First-principles data

InSbTe2 (R-3m) by r2SCAN+rVV10 => volume 31.3 Å³ per atom
Fe5Si2B (I4/mcm, #140) by r²SCAN => volume 10.5 Å³ per atom
HfZr2CN2 (Imm2) by PBEsol => volume 12.0 Å³ per atom
TiSnO4 (Cmm2, #35) by PBEsol => volume 11.3 Å³ per atom
BaMn2AsN2 (P-1, #2) by r²SCAN => volume 19.6 Å³ per atom
Cu2MgSnSe4 (I-4) by r2SCANh => volume 23.9 Å³ per atom
defect chalcopyrite ZnGa2S4 by PBE0 => volume 21.2 Å³ per atom
KHgF (P4/nmm, #129) by SCAN => volume 23.9 Å³ per atom
Nb2TaVGe2 (Immm, #71) by r²SCAN => volume 16.2 Å³ per atom
Al3B4 (R-3m, #166) by LDA => volume 9.4 Å³ per atom
LaCe2Sn3Bi6 (C2/m, #12), ε_[010] = +1%, uniaxial by r²SCAN => volume 29.3 Å³ per atom
In7Te (Cmmm, #65) by vdW-DF-cx => volume 28.1 Å³ per atom
TlNbI3Br2Cl (P1, #1) by vdW-DF-cx => volume 36.1 Å³ per atom
In5P2As3 (I-4m2, #119) by r2SCAN+D4 => volume 27.1 Å³ per atom
Ti3NbN (Pm-3m, #221) by PET-OMat-S (machine-learned potential) => volume 14.7 Å³ per atom
Sc2ZnB6 (P6/mmm, #191) by PBEsol => volume 9.5 Å³ per atom
NbBe3 (R-3m) by r²SCAN => volume 10.5 Å³ per atom
PbSnSSe (R-3m), -1% biaxial strain in the (0001) plane by PET-MAD-S 1.6 (machine-learned potential) => volume 26.9 Å³ per atom
PbSn2ZnSe4 (Cm, #8) by r²SCAN => volume 28.6 Å³ per atom
CaNiAl5 (P4/mmm) by r²SCAN => volume 17.2 Å³ per atom
Mn0.067Al0.933Sb (F-43m, #216), randomly mixed alloy by r2SCAN+rVV10 => volume 29.2 Å³ per atom
Sr4MgSe5 (R-3m, #166) by r²SCAN => volume 28.6 Å³ per atom
TiAu6Ag (C2/m, #12) by EAM (force field) => volume 17.2 Å³ per atom
Ba2CdB2O6 (C2/m), +3% uniaxial strain along [010] by r²SCAN => volume 13.8 Å³ per atom